DFT results

With mBEEF, we obtain for Sr4As2BrI (R-3m) a unit cell volume (hexagonal axes) of 854.1 Å³, a number of formula units Z of 3 and a volume per atom of 35.59 Å³.
Calculations on diopside (calcium magnesium disilicate) with BEEF-vdW yield a volume of the conventional unit cell of 458.0 Å³, a number of formula units Z of 4 and a volume per atom of 11.45 Å³.
With r²SCAN, we obtain for SmNi₂Si₂ (I4/mmm, No. 139) a unit cell volume (Z = 2) of 152.3 Å³.
With r²SCAN, we obtain for Ti₂W₅ (C2/m, No. 12) a unit cell volume (Z = 2) of 222.3 Å³.
Calculations on Sb4In2Se3S5Cl2 (P1) with PET-OMAD-S (machine-learned potential) yield a unit cell volume (Z = 1) of 366.2 Å³.
With r2SCAN+rVV10, we obtain for KAlTe2 (I-42d) a unit cell volume of 562.7 Å³ and a number of atoms in the cell of 16.
Calculations on ScBiO4 (Cmmm) with LDA yield a cell volume of 151.9 Å³ and a number of atoms in the cell of 12.
With r²SCAN, we obtain for vasilite (Pd₁₆S₇) a unit cell volume of 725.9 Å³ and a number of formula units Z of 2.
Calculations on TaNbSn2Se6Te2 (P3m1) with r2SCAN+rVV10 yield a volume of the conventional unit cell of 610.6 Å³ and a number of atoms in the cell of 24.
With HSE12s, we obtain for Hg₄Se₂STe (Amm2, No. 38) a unit cell volume of 478.7 Å³ and a number of atoms in the cell of 16.
With GGA-PBE, we obtain for spinel magnesium indate a unit cell volume of 741.1 Å³ and a number of formula units Z of 8.
With GGA-PBEsol, we obtain for Ga2Se3 (I41md) a unit cell volume (20 atoms) of 553.6 Å³.